Simulation summary

[r²SCAN] (0001)-oriented hexagonal Ca₂LaCu₆ surface (P6/mmm), outermost layer Ca₂La, subsurface 6 Cu: work function = 2.77 eV
[r²SCAN] (321)-oriented CsCl-type ThBi surface: work function = 3.59 eV
[r²SCAN] Mg2Ni3Pt (R-3m), (10-11) surface: work function = 3.49 eV
[HSE] (100)-oriented tetragonal SrFeB surface (P4/nmm), film thickness 3.7 Å (remark: doubtful): work function = 3.34 eV
[r²SCAN] (001)-oriented orthorhombic Ba₄Zn₃Al surface (Pmm2), outermost layer Ba, subsurface Zn and Al: work function = 1.92 eV
[r²SCAN] (112̄0)-oriented hexagonal Hf₆PtAl₂ surface (P6̄2m), outermost layer 2 Hf, subsurface PtAl₂: work function = 3.60 eV
[r²SCAN] (201)-oriented L10 MnIr surface (P4/mmm): work function = 4.54 eV
[r²SCAN] Hf2BP (P63/mmc), (10-10) surface: work function = 4.65 eV
[rev-vdW-DF2] (100)-oriented tetragonal HfTi₂Ga₂ surface (P4/mbm), film thickness 7.2 Å: work function = 4.16 eV
[r²SCAN] (001)-oriented orthorhombic MnCo₃Ga₂ surface (Cmmm), outermost layer a half layer of MnGa₂, subsurface 3 Co: work function = 4.18 eV
[r²SCAN] (001)-oriented tetragonal CaNiZnSi₂ surface (I4̄m2), outermost layer a half layer of Ca, subsurface Si: work function = 2.55 eV
[r²SCAN] SrMg4Au (Pmma), (101) surface, ending in Sr over Mg: work function = 2.90 eV
[r²SCAN] (101̄1)-oriented hexagonal Sc₂InSe surface (P6₃/mmc), outermost layer a half layer of Se, subsurface In: work function = 3.63 eV
[GGA-PBEsol] (110)-oriented orthorhombic NbReS₂Te₂ surface (Imm2), film thickness 15.3 Å: work function = 4.75 eV
[r²SCAN] (101̄0)-oriented hexagonal Sc₂Co₁₂P₇ surface (P6̄), outermost layer Co, subsurface P and Sc: work function = 4.20 eV
[r²SCAN] (110)-oriented tetragonal TiVAl₂ surface (P4/mmm): work function = 4.17 eV
[r2SCAN+SOC] (100)-oriented monoclinic TaTi₂Si₃ surface (P2/m), film thickness 11.2 Å: work function = 3.45 eV
[r2SCAN+rVV10] V7S12 (C2/m), (001) surface, ending in 3 S over 3 V, 3 S and V: work function = 6.15 eV
[r²SCAN] (100)-oriented monoclinic BaPt₂Ga₂ surface (P2₁/c), outermost layer Ga, subsurface Pt and Ba: work function = 4.24 eV
[r²SCAN] (100)-oriented orthorhombic TbRuB₂ surface (Pnma), outermost layer Tb, subsurface 2 B: work function = 2.72 eV
[r²SCAN] (001)-oriented orthorhombic ErCd₃ surface (Cmcm), outermost layer ErCd₃, subsurface ErCd₃: work function = 3.88 eV
[r²SCAN] Nb3Co (Pm-3n), (211) surface: work function = 3.88 eV
[r²SCAN] LaMg2Ga4 (Immm), (015) surface: work function = 3.75 eV
[r²SCAN] (101)-oriented orthorhombic WPt₂ surface (Immm): work function = 5.33 eV
[GGA-PBEsol] PdPt3Hg4 (P4/mmm), (100) surface: work function = 4.63 eV
[r2SCAN+rVV10] Ba5Sb3 (P63/mcm), (0001) surface, ending in half a plane of Ba over Ba3Sb3: work function = 1.56 eV
[r²SCAN] (010)-oriented orthorhombic Zr₃Fe₂Ge₂Si surface (Cmcm): work function = 3.69 eV
[r²SCAN] (001)-oriented orthorhombic YRh₃O₆ surface (Cmmm), outermost layer Rh₂O₂, subsurface YRhO₄: work function = 4.18 eV
[r²SCAN] (0001)-oriented rhombohedral Mg₄Zr₃ surface (R3̄m): work function = 4.02 eV
[r²SCAN] (001)-oriented monoclinic Hf₄CuSi₄ surface (C2/m): work function = 4.82 eV
[r²SCAN] (101)-oriented tetragonal Sr₂Rh₃IrSb₄ surface (P4̄m2), outermost layer a half layer of Sr, subsurface IrSb: work function = 3.13 eV
[r2SCAN+rVV10] (110)-oriented orthorhombic Tl₂PdSe₂ surface (Pbam), outermost layer Tl, subsurface Se and Tl: work function = 3.74 eV